Simulation summary

## TaIrGa (space group P-62m)
r2SCAN results
formation energy: -0.6 eV per atom

## La3SnS6 (space group Cmc21)
r²SCAN+rVV10 results
formation energy: -2.0 eV per atom

## Ca2YPt2 (space group P4/mbm)
r2SCAN results
formation energy: -0.9 eV per atom

## TaTiBa2O6 (space group Immm, #71)
r²SCAN+U results
formation energy: -3.4 eV per atom

## B1 KF
revPBE+D3 results
formation energy: -2.8 eV per atom
measured: formation enthalpy = -567.3 kJ/mol, or -2.94 eV/atom (298 K)

## InMgCsAs2 (space group C2/m, #12)
r²SCAN+rVV10 results
formation energy: -0.7 eV per atom

## AgNiSb6 (space group C2/m, #12)
r²SCAN+rVV10 results
formation energy: 0.0 eV per atom

## Tl2CaS2 (space group R-3m)
r²SCAN+rVV10 results
formation energy: -1.2 eV per atom

## V2TaO6 (space group P42/mnm, #136)
r2SCAN results
formation energy: -2.8 eV per atom

## Dy2CF2 (space group P-3m1, #164)
r2SCAN results
formation energy: -2.7 eV per atom

## A15 V3Ge (space group Pm-3n, #223)
PBEsol results
formation energy: -0.4 eV per atom
measured: formation enthalpy = -141.2 kJ/mol, or -0.3659 eV/atom (cubic, 298 K)

## TcCs2Cl5F (space group I4mm, #107)
r²SCAN+rVV10 results
formation energy: -2.0 eV per atom

## ordered Mg0.5Hg0.5Se (space group R3m, #160)
optB88-vdW results
remark: doubtful: it includes the strain energy of another functional's geometry
formation energy: -0.7 eV per atom

## ordered PbSe0.8Te0.2 (space group R-3m, #166)
LAK results
remark: doubtful: it includes the strain energy of another functional's geometry
formation energy: -0.6 eV per atom

## SnIn3Ag8 (space group R3m, #160)
SG4 results
formation energy: 0.0 eV per atom

## AgSeF5 (space group Cc, #9)
r2SCAN results
formation energy: -1.6 eV per atom

## InMgBr3 (space group Pnma, #62)
r²SCAN+rVV10 results
formation energy: -1.3 eV per atom

## GaBa3Te4I (space group I4/mcm, #140)
SCAN results
formation energy: -1.6 eV per atom

## In4Pd2Mg (space group R-3m, #166)
r2SCAN results
formation energy: -0.4 eV per atom

## β-CuCNS (space group P63mc, #186)
HSE06 results
formation energy: 0.1 eV per atom

## reidite (ZrSiO4) (space group I41/a, #88)
MS2 results
remark: doubtful: it includes the strain energy of another functional's geometry
formation energy: -3.1 eV per atom
measured: ZrSiO4 (phase not stated): formation enthalpy = -2033.4 kJ/mol, or -3.5125 eV/atom (298 K)

## CrGeF6 (space group R-3, #148)
r2SCAN results
formation energy: -2.7 eV per atom

## ScLiS2 (space group P3m1)
RPA@r²SCAN results
formation energy: -2.1 eV per atom

## ZnSO4·7H2O (space group P212121)
RPBE results
formation energy: -1.0 eV per atom
measured: formation enthalpy = -735.6 kcal/mol for ZnSO4(H2O)7 (goslarite, 298 K)